| formula | symmetry | functional | remark | result |
|---|---|---|---|---|
| orthorhombic Co$_{2}$PdAuGe$_{2}$ (cobalt palladium gold germanide) | Amm2, orthorhombic | r2SCAN | - | volume 14.3 Å³/atom |
| monoclinic La-Rh-Ga compound La$_{5}$Rh$_{2}$Ga$_{5}$ | C2/m, monoclinic | r2SCAN | - | states at the Fermi level 0.80 per eV per atom |
| trigonal Sn$_{3}$Se$_{2}$S | P$\bar{3}$m1, trigonal | r2SCAN+rVV10 | - | volume 25.9 Å³/atom |
| orthorhombic Mn-Fe-Pd-Ni compound MnFe$_{3}$PdNi$_{5}$ | Pmm2, orthorhombic | r2SCAN | doubtful: it relaxed to a cell whose proportions differ from the given one's by over 8% | energy of mixing from Fe4PdNi5 and Mn4PdNi5 in the Pmmm structure 17.80 meV/atom; Poisson's ratio (Hill average) 0.323; longitudinal speed of sound in a polycrystal 5.569 km/s; transverse speed of sound in a polycrystal 2.848 km/s; elastic Debye temperature 416.8 K |
| tetragonal LaMnCoC$_{2}$ (lanthanum manganese cobalt carbide) | I$\bar{4}$m2, tetragonal | r2SCAN+SOC | - | magnetic anisotropy constant 0.50 MJ/m³; magnetic anisotropy energy 0.19 meV per magnetic atom |
| rhombohedral MgCdO$_{2}$ (magnesium cadmium oxide) | R3m, rhombohedral | HSE06 | doubtful | hole mass (harmonic mean over directions) 0.955 m_e |
| MnCo3Ni | Cm | PBEsol | doubtful | density of states within about 0.4 eV of the Fermi level 1.346 states/eV per atom; spin polarisation near the Fermi level -33.95 %; largest spin moment on one atom 1.841 μB; energy of mixing from MnNi4 and MnCo4 in the I4/m structure 11.52 meV/atom; Poisson's ratio (Hill average) 0.277; longitudinal speed of sound in a polycrystal 6.607 km/s |
| trigonal YCrTaO$_{6}$ (yttrium chromium tantalum oxide) | P$\bar{3}$1c, trigonal | r2SCAN+U | has imaginary modes | most imaginary phonon frequency -308 cm-1; highest phonon frequency 760 cm-1 |